Task: estimate the r2SCAN result for BaBAsO5 [P3_121] (at 300 K).
Answer: median velocity of phonons carrying heat along the best-conducting direction 2.8 km s⁻¹

Q: What does r2SCAN give for rosiaite-type strontium metaantimonate (at 600 K)?
A: The median velocity of phonons carrying heat along the best-conducting direction is 2.3 km s⁻¹ and the median heat-carrier lifetime in the most thermally conductive direction is 6.0 ps.

Q: What does r2SCAN give for IrRhBaO6 [P312] (at 600 K)?
A: The median velocity of phonons carrying heat along the best-conducting direction is 1.9 km s⁻¹ and the median heat-carrier lifetime in the most thermally conductive direction is 2.1 ps.

Q: What does r²SCAN+rVV10 give for C2H13B11KNO [C2/m] (at 300 K)?
A: The median group velocity of heat-carrying phonons is 2.2 km s⁻¹.

Q: What does r2SCAN give for Na2Cu2Si4O11 [P-1] (at 600 K)?
A: The median velocity of phonons carrying heat along the best-conducting direction is 2.3 km s⁻¹ and the median heat-carrier lifetime in the most thermally conductive direction is 0.63 ps.

Q: What does r2SCAN give for BiYBa2O6 [R-3] (at 300 K)?
A: The median group velocity of heat-carrying phonons is 1.7 km s⁻¹.

Task: estimate the r²SCAN+U+rVV10 result for NiS2O6F2 [P-3] (at 300 K).
Answer: median speed of heat-carrying phonons along the lowest-κ direction 1.3 km s⁻¹

Q: What does r2SCAN give for Sc2CaS4 [Pnma] (at 300 K)?
A: The median velocity of phonons carrying heat along the best-conducting direction is 2.3 km s⁻¹ and the median heat-carrier lifetime in the most thermally conductive direction is 3.2 ps.

Q: What does r²SCAN+rVV10 give for MnMgBaTe3 [Cmcm] (at 300 K)?
A: The median speed of heat-carrying phonons along the lowest-κ direction is 1.1 km s⁻¹ and the median relaxation time of heat-carrying phonons along the lowest-κ direction is 6.3 ps.

Q: What does r²SCAN+rVV10 give for tantalum triselenide [P2_1/m] (at 600 K)?
A: The median velocity of phonons carrying heat along the best-conducting direction is 1.9 km s⁻¹ and the median heat-carrier lifetime in the most thermally conductive direction is 9.8 ps.

Q: What does r2SCAN give for neodymium oxytelluride [I4/mmm] (at 600 K)?
A: The median velocity of phonons carrying heat along the best-conducting direction is 1.9 km s⁻¹ and the median heat-carrier lifetime in the most thermally conductive direction is 2.6 ps.

Q: What does r²SCAN+U give for KVH2P2O6 [Cmc2_1] (at 300 K)?
A: The median group velocity of heat-carrying phonons is 2.7 km s⁻¹.

Task: estimate the r²SCAN+rVV10 result for NiPtS4 [P2/m] (at 600 K).
Answer: median speed of heat-carrying phonons along the lowest-κ direction 1.1 km s⁻¹ and median relaxation time of heat-carrying phonons along the lowest-κ direction 32 ps

Task: estimate the r²SCAN+rVV10 result for magnesium telluride [R-3m] (at 300 K).
Answer: median velocity of phonons carrying heat along the best-conducting direction 1.5 km s⁻¹ and median heat-carrier lifetime in the most thermally conductive direction 29 ps

Task: estimate the r²SCAN+rVV10 result for ZnHgSe2 [Pmn2_1] (at 300 K).
Answer: median velocity of phonons carrying heat along the best-conducting direction 1.2 km s⁻¹ and median heat-carrier lifetime in the most thermally conductive direction 3.8 ps

Task: estimate the r2SCAN result for Tb2Ti2O5S2 [I4/mmm] (at 300 K).
Answer: median velocity of phonons carrying heat along the best-conducting direction 2.7 km s⁻¹ and median heat-carrier lifetime in the most thermally conductive direction 8.9 ps